1. ZnPtSr3 (P2_1/m): r²SCAN (remark: metallic, and in good metals electrons carry most of the heat) bulk-to-shear modulus ratio 2.16, longitudinal wave velocity 2.76 km/s, transverse wave speed cT 1.48 km/s, average sound speed v_avg 1.65 km/s, Debye characteristic temperature 151 K, κ_min 0.30 W/m·K
2. ZnIr2B (Cmcm): r²SCAN (remark: metallic, and in good metals electrons carry most of the heat) bulk-to-shear modulus ratio 2.63, longitudinal wave velocity 4.89 km/s, transverse wave speed cT 2.46 km/s, average sound speed v_avg 2.75 km/s, Debye characteristic temperature 356 K, κ_min 1.0 W/m·K
3. IrTiSc (Pnma): r²SCAN (remark: metallic, and in good metals electrons carry most of the heat) bulk-to-shear modulus ratio 3.60, longitudinal wave velocity 4.66 km/s, transverse wave speed cT 2.10 km/s, average sound speed v_avg 2.36 km/s, Debye characteristic temperature 268 K, κ_min 0.71 W/m·K
4. Ir6FeCr (P4/mmm): r²SCAN (remark: metallic, and in good metals electrons carry most of the heat) bulk-to-shear modulus ratio 1.65, longitudinal wave velocity 5.40 km/s, transverse wave speed cT 3.13 km/s, average sound speed v_avg 3.47 km/s, Debye characteristic temperature 431 K, κ_min 1.1 W/m·K
5. PtNiZr2 (P2_1/m): r²SCAN (remark: metallic, and in good metals electrons carry most of the heat) bulk-to-shear modulus ratio 3.42, longitudinal wave velocity 4.73 km/s, transverse wave speed cT 2.17 km/s, average sound speed v_avg 2.44 km/s, Debye characteristic temperature 278 K, κ_min 0.74 W/m·K
6. Mo2PrTlO8 (P4/nnc): r²SCAN bulk-to-shear modulus ratio 1.86, longitudinal wave velocity 3.91 km/s, transverse wave speed cT 2.19 km/s, average sound speed v_avg 2.44 km/s, Debye characteristic temperature 288 K, κ_min 0.73 W/m·K
7. LiCs2PO4 (Cmc2_1): r²SCAN bulk-to-shear modulus ratio 2.17, longitudinal wave velocity 3.50 km/s, transverse wave speed cT 1.87 km/s, average sound speed v_avg 2.09 km/s, Debye characteristic temperature 239 K, κ_min 0.59 W/m·K
8. LiNb3Cl8 (Cmce): r²SCAN bulk-to-shear modulus ratio 1.81, longitudinal wave velocity 3.59 km/s, transverse wave speed cT 2.03 km/s, average sound speed v_avg 2.26 km/s, Debye characteristic temperature 233 K, κ_min 0.51 W/m·K
9. Ni3OF5 (Pmn2_1): r2SCAN+U bulk-to-shear modulus ratio 2.76, longitudinal wave velocity 6.12 km/s, transverse wave speed cT 3.02 km/s, average sound speed v_avg 3.39 km/s, Debye characteristic temperature 454 K, κ_min 1.4 W/m·K
10. Zn12Mg (I4/mmm): r²SCAN (remark: metallic, and in good metals electrons carry most of the heat) bulk-to-shear modulus ratio 3.46, longitudinal wave velocity 4.11 km/s, transverse wave speed cT 1.88 km/s, average sound speed v_avg 2.12 km/s, Debye characteristic temperature 255 K, κ_min 0.72 W/m·K
11. NaCaB5O9 (P21/c): r²SCAN bulk-to-shear modulus ratio 1.87, longitudinal wave velocity 6.22 km/s, transverse wave speed cT 3.48 km/s, average sound speed v_avg 3.87 km/s, Debye characteristic temperature 530 K, κ_min 1.6 W/m·K
12. Zn4Ag2Ba3 (C2/m): r²SCAN (remark: metallic, and in good metals electrons carry most of the heat) bulk-to-shear modulus ratio 3.72, longitudinal wave velocity 2.81 km/s, transverse wave speed cT 1.25 km/s, average sound speed v_avg 1.41 km/s, Debye characteristic temperature 137 K, κ_min 0.32 W/m·K
13. Y4Ni3Sn (Pmm2): r²SCAN (remark: metallic, and in good metals electrons carry most of the heat) bulk-to-shear modulus ratio 3.81, longitudinal wave velocity 4.04 km/s, transverse wave speed cT 1.78 km/s, average sound speed v_avg 2.01 km/s, Debye characteristic temperature 213 K, κ_min 0.54 W/m·K
14. InLaCa2N (P4/mmm): r2SCAN+rVV10 (remark: metallic, and in good metals electrons carry most of the heat) bulk-to-shear modulus ratio 1.55, longitudinal wave velocity 4.89 km/s, transverse wave speed cT 2.88 km/s, average sound speed v_avg 3.19 km/s, Debye characteristic temperature 326 K, κ_min 0.70 W/m·K
15. Ta2PtSe6 (C2/m): r2SCAN+rVV10 (remark: metallic, and in good metals electrons carry most of the heat) bulk-to-shear modulus ratio 2.00, longitudinal wave velocity 2.88 km/s, transverse wave speed cT 1.58 km/s, average sound speed v_avg 1.76 km/s, Debye characteristic temperature 186 K, κ_min 0.42 W/m·K
16. RhBiF6 (R-3): r²SCAN bulk-to-shear modulus ratio 1.52, longitudinal wave velocity 2.85 km/s, transverse wave speed cT 1.69 km/s, average sound speed v_avg 1.87 km/s, Debye characteristic temperature 227 K, κ_min 0.58 W/m·K